DFT results

NICl in P21/c was studied in r2SCAN+rVV10, where its Vzz at the N nucleus equals -11.5 ×10²¹ V/m², its EFG asymmetry parameter η at the N site equals 0.00, its absolute value of the nuclear quadrupole coupling constant of nitrogen equals 5.67 MHz, its highest NQR transition frequency for N equals 4.26 MHz, its Vzz at the I nucleus equals 186 ×10²¹ V/m² and its EFG asymmetry parameter η at the I site equals 0.08.
Within r²SCAN, mullite-type PbAlO(BO3) is found to have a Vzz at the Pb nucleus of -28.3 ×10²¹ V/m², an EFG asymmetry parameter η at the Pb site of 0.92, a Vzz at the Al nucleus of -3.50 ×10²¹ V/m², an EFG asymmetry parameter η at the Al site of 0.62, an absolute value of the nuclear quadrupole coupling constant of aluminum of 12.4 MHz and a highest NQR transition frequency for Al of 3.49 MHz.